Computed values

crystal	space group	case	functional	result
InGa2TeSe2	P3m1	-1% biaxial strain in the (0001) plane	PET-OMAD-S+D3(BJ) (machine-learned potential)	energy relative to the unstrained cell 1.570 meV/atom; mean in-plane stress, positive in tension -0.984 GPa
tetragonal Cs2SeI4	I4/mmm, #139	biaxially strained by +1.5% in the (001) plane	DFT-PBEsol	energy relative to the unstrained cell 0.795 meV/atom; mean in-plane stress, positive in tension 0.164 GPa
rhombohedral Zn4BeS4Te	R3m, #160	uniaxial ε_[11-20] = -3.6%, ε⊥ = 0	DFT-PBEsol	energy relative to the unstrained cell 10.01 meV/atom; uniaxial stress, positive in tension -4.633 GPa
tetragonal Nb4TiC4	I4/m, #87	uniaxial strain ∥ [110]: +1%	PET-MAD-S 1.6 (machine-learned potential)	energy relative to the unstrained cell 1.255 meV/atom; uniaxial stress, positive in tension 3.372 GPa
tetragonal MgRbH2F	P4/mmm, #123	uniaxial strain ∥ [110]: +0.75%	DFT (LDA)	energy relative to the unstrained cell 0.235 meV/atom; uniaxial stress, positive in tension 0.782 GPa
CrPtPdNi	P2/m	-1.6% biaxial strain in the (010) plane	SevenNet-l3i5 (machine-learned potential)	energy relative to the unstrained cell 6.542 meV/atom; mean in-plane stress, positive in tension -4.774 GPa
CdZnSSe	R3m	-4.5% uniaxial strain along [0001]	DFT-r2SCAN	energy relative to the unstrained cell 13.84 meV/atom; uniaxial stress, positive in tension -3.835 GPa
cubic AlK3F6	Fm-3m, #225	biaxially strained by +2% in the (001) plane, cell otherwise fixed	SevenNet-l3i5 (machine-learned potential)	energy relative to the unstrained cell 3.795 meV/atom; mean in-plane stress, positive in tension 1.734 GPa
monoclinic Zn2CdTe3	Cc, #9	biaxially strained by +0.75% in the (001) plane	SevenNet-l3i5+D3(BJ) (machine-learned potential)	energy relative to the unstrained cell 0.898 meV/atom; mean in-plane stress, positive in tension 0.629 GPa
trigonal Fe2Si	P-3m1, #164	sheared by +0.75% between the [0001] and [11-20] axes	CHGNet 0.3.0 (machine-learned potential)	energy relative to the unstrained cell 0.046 meV/atom; shear stress 0.191 GPa
monoclinic Be2MgSeS2	Cc, #9	uniaxial strain ∥ [001]: +1.2%	SG4	energy relative to the unstrained cell 0.720 meV/atom; uniaxial stress, positive in tension 1.129 GPa
rhombohedral ordered Sc0.25Al0.75N	R3m, #160	biaxially strained by +1.5% in the (0001) plane, cell otherwise fixed	vdW-DF	energy relative to the unstrained cell 6.644 meV/atom; mean in-plane stress, positive in tension 5.775 GPa
orthorhombic HgCdSTe	Pmm2, #25	biaxially strained by +1.6% in the (001) plane, cell otherwise fixed	GAM	energy relative to the unstrained cell 2.934 meV/atom; mean in-plane stress, positive in tension 1.158 GPa
rhombohedral SnPbO3	R-3, #148	uniaxial strain ∥ [1-100]: +1.5%	DFT-PBEsol	energy relative to the unstrained cell 1.323 meV/atom; uniaxial stress, positive in tension 1.604 GPa
tetragonal TiZr2HfO8	I-42m, #121	biaxially strained by -1% in the (001) plane	DFT-PBEsol	energy relative to the unstrained cell 3.512 meV/atom; mean in-plane stress, positive in tension -5.248 GPa
cubic TaRbF6	Fm-3m, #225	uniaxial strain ∥ [001]: +1%	PET-OMat-S (machine-learned potential)	energy relative to the unstrained cell 0.270 meV/atom; uniaxial stress, positive in tension 0.313 GPa